Q: What does r²SCAN give for Al<sub>2</sub>Au<sub>4</sub>MgLa (R-3m)?
A: The cell volume V (hexagonal axes) is 471.1 Å³ and the number of atoms in the cell is 24.

Task: estimate the r²SCAN result for ThHgN (P4/nmm).
Answer: volume of the conventional unit cell 133.7 Å³ and number of formula units Z 2

Task: estimate the r²SCAN result for Ca2Mn2Rh2As3P (C2).
Answer: unit cell volume 340.0 Å³ and number of atoms in the cell 20

Q: What does r²SCAN give for TaW4GeB2 (I4/mcm)?
A: The volume of the unit cell (Z = 4) is 419.5 Å³.

Task: estimate the r²SCAN+rVV10 result for orthorhombic TlSnI3 (thallium tin triiodide) (Cmcm, orthorhombic).
Answer: cell volume V 788.0 Å³ and number of atoms in the cell 20

Q: What does r²SCAN give for Hf3TaB4 (Pmm2)?
A: The cell volume V (8 atoms) is 99.52 Å³.

Task: estimate the MS-PBEl result for Ag<sub>5</sub>Pd<sub>4</sub> (C2/m).
Answer: cell volume (18 atoms) 287.9 Å³ and volume per atom 15.99 Å³

Q: What does r²SCAN give for AuAg3 (P-6m2)?
A: The unit-cell volume is 69.57 Å³ and the number of formula units Z is 1.

Q: What does MACE-MPA-0 (machine-learned potential) give for RhCo2NiAl4 (P4/mmm)?
A: The cell volume is 97.50 Å³ and the number of formula units Z is 1.

Task: estimate the r²SCAN result for CdZn<sub>2</sub>Pt<sub>6</sub>Rh<sub>3</sub> (C2/m).
Answer: conventional cell volume 354.5 Å³ and number of atoms in the cell 24

Task: estimate the r²SCAN result for Na<sub>2</sub>N<sub>2</sub>O<sub>5</sub> (C2).
Answer: conventional cell volume 224.1 Å³ and number of atoms in the cell 18

Task: estimate the GGA-PBEsol result for PbHg2MgTe3S (P1).
Answer: volume of the unit cell 252.8 Å³, number of atoms in the cell 8 and volume per atom 31.60 Å³

Task: estimate the r²SCAN result for V<sub>4</sub>CuS<sub>8</sub> (F-43m).
Answer: unit cell volume (52 atoms) 906.4 Å³

Q: What does HSE give for AlIr<sub>2</sub>Sr<sub>2</sub>Si (P4mm)?
A: The cell volume V (Z = 1) is 142.6 Å³.

Q: What does GGA-PBEsol give for Rh<sub>2</sub>Ti<sub>2</sub>La (Fmmm) (remark: doubtful: it relaxed to a cell whose proportions differ from the given one's by over 8%)?
A: The unit cell volume is 386.8 Å³ and the number of formula units Z is 4.

Q: What does HSE give for hcp nickel (P6<sub>3</sub>/mmc) (remark: doubtful: the cell isn't fully relaxed)?
A: The conventional cell volume is 21.84 Å³ and the number of atoms in the cell is 2.